When rhombohedral ordered MgSe0.5Te0.5 (R3m) (-3.6% (0001) biaxial strain) is calculated with r2SCAN, the strain along the (0001) plane normal is 2.730 %.